{"compound": "Ag₂AuZn₂", "space_group": "Immm", "method": "r2SCAN", "4d-projected local density of states at the Fermi level per eV per silver atom": 0.037, "5d-projected local density of states at the Fermi level per eV per gold atom": 0.044, "3d-projected local density of states at the Fermi level per eV per zinc atom": 0.005}
{"compound": "CoGaGe", "space_group": "P4/nmm", "system": "Cu at the Co position (Cu_Co), 1-in-8 replacement", "method": "PBEsol", "average DOS within approximately ±0.4 eV of the Fermi level [states/eV per atom]": 0.471, "spin polarization ratio near the Fermi energy [%]": 0.16, "net spin magnetisation per cell [μ_B]": 2.638, "largest local spin magnetic moment μ_spin [μ_B]": 0.587}
{"compound": "Ag₂MnAlSe₄", "space_group": "I4̄", "system": "(101)-oriented surface, a half layer of Ag termination above Se and Mn", "method": "r2SCAN+rVV10", "work function [eV]": 5.65}
{"compound": "Pnma LaAsTe(101) on I-42d CuAlTe2(001)", "method": "r2SCAN+rVV10", "work of interfacial separation [J/m²]": 0.40, "shortest interatomic distance across the interface [Å]": 2.59, "dipole-induced potential shift at the interface [eV]": -1.06}
{"compound": "K₂BaFeO₄", "space_group": "I4̄", "method": "r2SCAN+U", "nearest-neighbour Fe–O distance [Å]": 1.80, "nearest-neighbour Ba–O distance [Å]": 2.56, "nearest-neighbour K–O distance [Å]": 2.61}
{"compound": "Al₂TeSe₂", "space_group": "Cc", "system": "(010)-oriented surface", "method": "r2SCAN", "surface energy γ [J/m²]": 0.33}
{"compound": "In₂Al₂As₃Sb", "space_group": "R3m", "system": "+3% strain along [11̄00], no Poisson relaxation", "method": "r2SCAN", "lowest zone-center optical phonon frequency (negative if imaginary) [cm⁻¹]": 32.98}
{"compound": "RbKAs₂P", "space_group": "Fmmm", "method": "r2SCAN+rVV10", "zz component of the Rb electric-field-gradient tensor in its principal axis system [×10²¹ V/m²]": 3.45, "electric field gradient asymmetry η at the rubidium nucleus": 0.55, "magnitude of the Rb quadrupole coupling constant [MHz]": 11.1, "max. NQR freq. (Rb) [MHz]": 5.85, "zz component of the K electric-field-gradient tensor in its principal axis system [×10²¹ V/m²]": 1.13, "electric field gradient asymmetry η at the potassium nucleus": 0.04}
{"compound": "ordered Sc₀.₂₅Al₀.₇₅N", "space_group": "Cm", "system": "Zr at the Sc position (Zr_Sc)", "method": "r2SCAN with HSE06 band edges", "remark": "further charges may be stable", "(+/0) thermodynamic transition level above the valence band edge [eV]": 4.06, "donor ionization energy (+/0) [eV]": 0.97}
{"compound": "BiITe/HgI₂ van der Waals heterostructure", "method": "HSE06 with r2SCAN's spin-orbit shift", "calculated band gap Eg of the bottom layer [eV]": 2.56, "calculated band gap Eg of the top layer [eV]": 1.17}
{"compound": "Fe₇Al₁₂", "space_group": "P1̄", "system": "(11̄1)-oriented surface", "method": "r2SCAN", "surface energy γ [J/m²]": 1.82}
{"compound": "ordered SrGa₀.₅Al₃.₅", "space_group": "P4̄m2", "system": "neutral vacancy on the Al sublattice (V_Al) (site 4 of 5), 40-atom supercell, referenced to the pure elements", "method": "optB88-vdW", "remark": "doubtful: it includes the strain energy of another functional's geometry", "energy of formation [eV]": 1.01}
{"compound": "NiPdSi2", "space_group": "P21/m", "method": "r2SCAN", "high-energy cut-off of the phonon spectrum [meV]": 51}
{"compound": "Pt₅B₂", "space_group": "C2/c", "method": "LDA", "calculated VBM–CBM gap [eV]": 0.00}
{"compound": "Sr2MgMoO6", "space_group": "I4/m", "system": "Mg on Mo's site", "method": "r2SCAN with HSE06 band edges", "(3-/4-) thermodynamic transition level above the valence band edge [eV]": 2.14, "(3-/4-) thermodynamic transition level below the conduction band edge [eV]": 1.40}
{"compound": "CuO", "space_group": "P42/mmc", "method": "WC", "average DOS within approximately ±0.4 eV of the Fermi level [states/eV per atom]": 0.561}
{"compound": "La2Rh3Ir", "space_group": "R-3m", "method": "r2SCAN", "ε2^inter(3 eV)": 18, "ε2^inter(5 eV)": 9.7}
{"compound": "Ca4MgZnIn2", "space_group": "R-3m", "method": "r2SCAN", "shear modulus μ [GPa]": 22.8, "Young's modulus of elasticity [GPa]": 56.3, "Poisson coefficient": 0.24, "crystallographic density Dx [g/cm^3]": 3.59, "bulk modulus under hydrostatic loading [GPa]": 35.5, "universal elastic anisotropy index": 2.3}
{"compound": "Nd3TaO7", "space_group": "C2221", "method": "r2SCAN", "formation enthalpy [eV/atom]": -3.58}
{"compound": "CuMn₂Al₃", "space_group": "P4/mmm", "method": "SevenNet-0 (machine-learned potential)", "volume per atom [Å^3/atom]": 13.3}
{"compound": "Na₆CdCl₈", "space_group": "Fm3̄m", "system": "Mg at the Na position (Mg_Na)", "method": "HSE06", "remark": "further charges may be stable", "(+/-) thermodynamic transition level above the valence band edge [eV]": 4.85, "(+/-) thermodynamic transition level below the conduction band edge [eV]": 0.75}
{"compound": "ScHfGa2", "space_group": "Amm2", "method": "r2SCAN", "3d-projected local density of states at the Fermi level per eV per scandium atom": 0.87, "5d-projected local density of states at the Fermi level per eV per hafnium atom": 1.02, "4s-projected local density of states at the Fermi level per eV per gallium atom": 0.007, "4p-projected local density of states at the Fermi level per eV per gallium atom": 0.22}
{"compound": "Ca₂MgIrO₆", "space_group": "C2/m", "method": "HSE06", "calculated smallest direct band-gap energy Eg,dir [eV]": 1.84}
{"compound": "Ta₃MoS₆Se₂", "space_group": "Imm2", "system": "Sb at the S position (Sb_S) (site 2 of 3), 1-in-12 replacement", "method": "OFR2", "average DOS within approximately ±0.4 eV of the Fermi level [states/eV per atom]": 0.548}